monoclinic InRb$_{3}$O$_{3}$ [No. 12]
functional: r²SCAN shifted to the HSE06 gap
index of refraction at 37° to the a-axis for a wavelength of 589 nm: 1.74
n$_{b}$(589 nm): 1.79
n(589 nm) at 48° from c: 1.80

rhombohedral BaCr$_{3}$B$_{4}$O$_{12}$ [No. 155]
functional: r²SCAN+U
G-modulus: 72.1 GPa
E: 189 GPa
Poisson's ratio: 0.31
D$_{calc}$: 4.30 g/cm^3
K: 157 GPa
universal anisotropy index A^U: 1.1

rhombohedral C$_{2}$Te [No. 166]
functional: r²SCAN+rVV10
net magnetization: 0.00 μB per atom

Sc2HfRh3Ge3 [Amm2]
functional: r2SCAN meta-GGA
N(E$_{F}$): 0.47 per eV per atom

LaGe2TaO8 [I-4], In substituting for Ge (site 1 of 2), 1 in 4
functional: TM
total spin moment per cell: 1 μ_B
largest local magnetic moment (spin contribution): 0.511 μ_B

monoclinic Zn$_{2}$CdTe$_{3}$ [No. 9]
functional: r²SCAN+SOC
900 K thermoelectric power (TEP) without doping: -463 μV K⁻¹

monoclinic IrAgS$_{2}$ [No. 11]
functional: r2SCAN meta-GGA
principal component of the electric field gradient at the silver site: -22.6 ×10²¹ V/m²
electric field gradient asymmetry η at the silver nucleus: 0.02

CoI$_{2}$, nanosheet
functional: HSE06 hybrid DFT
calculated energy band gap: 2.69 eV

Ni2TiGa [P63/mmc]
functional: r2SCAN meta-GGA
mean ε2 over 800–2500 nm (interband only, no Drude term): 21

monoclinic C$_{14}$H$_{12}$ClNO [No. 7]
functional: r²SCAN+rVV10
K$_{0}$: 12 GPa

orthorhombic AgRb$_{2}$Br$_{2}$Cl$_{2}$ [No. 25]
functional: r²SCAN+rVV10
principal component of the electric field gradient at the silver site: 6.47 ×10²¹ V/m²
electric field gradient asymmetry η at the silver nucleus: 0.02
principal component of the electric field gradient at the bromine site: 35.0 ×10²¹ V/m²
electric field gradient asymmetry η at the bromine nucleus: 0.09
unsigned quadrupole coupling constant (QCC) of Br: 261 MHz
highest NQR transition frequency for Br: 131 MHz

trigonal Ba$_{3}$Si$_{6}$O$_{9}$N$_{4}$ [No. 143]
functional: r2SCAN meta-GGA
G-modulus: 57 GPa
E: 143 GPa